Computed values

Task: estimate the PET-MAD-S 1.6 (machine-learned potential) result for WTi₂B₂ (P4/mbm).
Answer: E_f -0.74 eV atom⁻¹

Task: estimate the DFT (r2SCAN) result for Pt₄NbCa₂Ge₃ (P-4m2).
Answer: E_f -0.81 eV atom⁻¹